Q: What does HSEsol give for Hf2Co7 (C2/m) (remark: another spin order may be lower)?
A: The net moment is 10.42 μB per formula unit.

Task: estimate the r²SCAN result for SrAl₂S₄ (No. 66).
Answer: net moment 0.00 μB per formula unit

Q: What does r²SCAN give for Ba₂P (No. 166) (remark: the magnetic order is undecided)?
A: The net moment is 0.9 μB per formula unit.

Task: estimate the HSE06 result for Ag₂FeCuSb₂O₈ (No. 81) (remark: doubtful: it relaxed to a cell whose proportions differ from the given one's by over 8%; another spin order may be lower).
Answer: net moment 5.00 μB per formula unit

Q: What does HSE06 give for Ba₂MoO₅ (No. 1)?
A: The net moment is 0.00 μB per formula unit.

Task: estimate the HSE06 result for Nb₂O₅ (No. 15).
Answer: net moment 0.00 μB per formula unit

Q: What does r²SCAN give for La2NF (R-3m)?
A: The net moment is 0.00 μB per formula unit.

Q: What does r²SCAN give for MgAuO2 (R-3m) (remark: the magnetic order is undecided)?
A: The net moment is 0.33 μB per formula unit.

Q: What does r²SCAN give for Ba₃GaN₃ (No. 63)?
A: The net moment is 0.00 μB per formula unit.

Task: estimate the LDA result for ZnTi₄N₃ (No. 194).
Answer: net moment 0.00 μB per formula unit

Q: What does r²SCAN give for ScSi₂O₆ (No. 13)?
A: The net moment is 0.00 μB per formula unit.

Task: estimate the rev-vdW-DF2 result for CdI2-type SiS₂.
Answer: net moment 0.00 μB per formula unit

Task: estimate the r2SCAN+rVV10 result for Co₃Ag₃Sb₄ (No. 6).
Answer: net moment 0.16 μB per formula unit

Q: What does rev-vdW-DF2 give for K₂HgCl₂F₂ (No. 139)?
A: The net moment is 0.00 μB per formula unit.

Task: estimate the r²SCAN result for Li₅P₃O₄N₄ (No. 1).
Answer: net moment 0.00 μB per formula unit

Q: What does HSE06+D3 give for Y₂FeS₅ (No. 14)?
A: The net moment is 0.00 μB per formula unit.

Task: estimate the r²SCAN result for CaMn(CO3)2 (R-3).
Answer: net moment 0.00 μB per formula unit

Q: What does r²SCAN give for YIr₃C (No. 221)?
A: The net moment is 0.00 μB per formula unit.

Q: What does r2SCAN+U give for LaCuO₃ (No. 221)?
A: The net moment is 0.00 μB per formula unit.

Q: What does r²SCAN give for LaIrO5 (P-1) (remark: the magnetic order is undecided)?
A: The net moment is 0.00 μB per formula unit.

Task: estimate the r²SCAN result for La3O4Br (Cm).
Answer: net moment 0.00 μB per formula unit

Q: What does optB88-vdW+SOC give for Y3Fe2Mg (P4/mmm) (remark: doubtful)?
A: The net moment is 0.00 μB per formula unit.

Q: What does r²SCAN give for Ca₅LaIn₃ (No. 193)?
A: The net moment is 1.22 μB per formula unit.

Q: What does r2SCAN+D4 give for CdCN₂ (No. 166)?
A: The net moment is 0.00 μB per formula unit.

Task: estimate the BEEF-vdW result for B2 ZrRu (No. 221).
Answer: net moment 0.00 μB per formula unit

Task: estimate the r²SCAN result for In2AlO4 (P2/m).
Answer: net moment 0.00 μB per formula unit

Q: What does r²SCAN give for CrMnAlSi₃ (No. 38)?
A: The net moment is 0.00 μB per formula unit.

Task: estimate the HSE06 result for Pb2ZnO3 (Cmc21).
Answer: net moment 0.00 μB per formula unit

Task: estimate the LDA result for Rb₂LiCrBr₆ (No. 164) (remark: other calculations of this phase find no net moment).
Answer: net moment 3.0 μB per formula unit

Task: estimate the r²SCAN result for SrCu₂(BO₃)₂ (No. 140).
Answer: net moment 0.00 μB per formula unit

Task: estimate the r²SCAN result for MoPd8 (I4/mmm).
Answer: net moment 0.00 μB per formula unit

Q: What does HSE06 give for Hf₃SnO₈ (No. 3)?
A: The net moment is 0.00 μB per formula unit.